First-principles data

We ran r2SCAN+U on Cu8FeO22Sr6Y3 in P2/m, No. 10 and found that its distance to the convex hull is 21 meV/atom, its electronic density of states at the Fermi level N(E_F) is 0.07 per eV per atom, its bare linear specific-heat coefficient γ_b is 6.4 mJ/(mol K²) and its crystal density is 5.82 g/cc.
We ran r2SCAN+rVV10 on intermetallic La3Bi7 in Cmmm, No. 65 and found that its distance to the convex hull is 54 meV/atom, its E_coh per atom is 3.80 eV/atom, its electronic density of states at the Fermi level N(E_F) is 0.54 per eV per atom, its bare linear specific-heat coefficient γ_b is 12.8 mJ/(mol K²), its crystal density is 9.93 g/cc and its spin-orbit-corrected formation energy per atom is -0.738 eV/atom.
We ran r2SCAN meta-GGA on intermetallic Ti2TaMo3 in Cmmm, No. 65 and found that its distance to the convex hull is 85 meV/atom, its E_coh per atom is 5.77 eV/atom, its electronic density of states at the Fermi level N(E_F) is 1.53 per eV per atom, its bare linear specific-heat coefficient γ_b is 21.66 mJ/(mol K²), its crystal density is 9.74 g/cc and its spin-orbit-corrected formation energy per atom is -0.064 eV/atom.
We ran r2SCAN meta-GGA on intermetallic FePd3 in I4/mmm, No. 139 and found that its distance to the convex hull is 6 meV/atom, its E_coh per atom is 4.39 eV/atom, its electronic density of states at the Fermi level N(E_F) is 0.46 per eV per atom, its bare linear specific-heat coefficient γ_b is 4.36 mJ/(mol K²) and its crystal density is 10.82 g/cc. In experiments on FePd3 (Pm-3m), the Sommerfeld coefficient is 32.68 mJ/(mol K²) (atomically ordered alloy).
When Sr4NiRh3O12 in Im-3m is calculated with r2SCAN+U, the distance to the convex hull is 41 meV/atom, the electronic density of states at the Fermi level N(E_F) is 0.29 per eV per atom, the bare linear specific-heat coefficient γ_b is 13.8 mJ/(mol K²) and the crystal density is 6.21 g/cc.
We ran r2SCAN meta-GGA on As4Ni2Pd2TiZr2 in Pm, No. 6 and found that its distance to the convex hull is 26 meV/atom, its E_coh per atom is 4.94 eV/atom, its electronic density of states at the Fermi level N(E_F) is 0.12 per eV per atom, its bare linear specific-heat coefficient γ_b is 3.2 mJ/(mol K²) and its crystal density is 7.78 g/cc.
We ran r2SCAN meta-GGA on Ti2FeAs (titanium iron arsenide) in P21/m, No. 11 and found that its distance to the convex hull is 185 meV/atom, its E_coh per atom is 4.76 eV/atom, its electronic density of states at the Fermi level N(E_F) is 0.61 per eV per atom, its bare linear specific-heat coefficient γ_b is 5.72 mJ/(mol K²) and its crystal density is 6.19 g/cc.
When RbHg3F9 in P6/mmm is calculated with r2SCAN meta-GGA, the distance to the convex hull is 62 meV/atom, the E_coh per atom is 2.37 eV/atom, the electronic density of states at the Fermi level N(E_F) is 0.31 per eV per atom, the bare linear specific-heat coefficient γ_b is 9.4 mJ/(mol K²), the crystal density is 5.74 g/cc and the spin-orbit-corrected formation energy per atom is -1.598 eV/atom.
When intermetallic BaLa3Ru in Pmmm, No. 47 is calculated with r2SCAN meta-GGA, the distance to the convex hull is 59 meV/atom, the E_coh per atom is 4.18 eV/atom, the electronic density of states at the Fermi level N(E_F) is 1.18 per eV per atom, the bare linear specific-heat coefficient γ_b is 13.95 mJ/(mol K²) and the crystal density is 5.39 g/cc.
When Zr5In3 in Cmmm is calculated with r2SCAN meta-GGA, the distance to the convex hull is 58 meV/atom, the E_coh per atom is 4.77 eV/atom, the electronic density of states at the Fermi level N(E_F) is 0.76 per eV per atom, the bare linear specific-heat coefficient γ_b is 14.32 mJ/(mol K²) and the crystal density is 7.46 g/cc.
When LaAcI4 (lanthanum actinium iodide) in P2/m, No. 10 is calculated with r2SCAN+rVV10, the distance to the convex hull is 105 meV/atom, the E_coh per atom is 3.87 eV/atom, the electronic density of states at the Fermi level N(E_F) is 0.70 per eV per atom, the bare linear specific-heat coefficient γ_b is 9.90 mJ/(mol K²), the crystal density is 5.82 g/cc and the spin-orbit-corrected formation energy per atom is -1.539 eV/atom.
When Sr3Pt2P4 in C2/m is calculated with r2SCAN meta-GGA, the distance to the convex hull is 27 meV/atom, the E_coh per atom is 4.52 eV/atom, the electronic density of states at the Fermi level N(E_F) is 0.39 per eV per atom, the bare linear specific-heat coefficient γ_b is 8.37 mJ/(mol K²), the crystal density is 6.65 g/cc and the spin-orbit-corrected formation energy per atom is -1.140 eV/atom.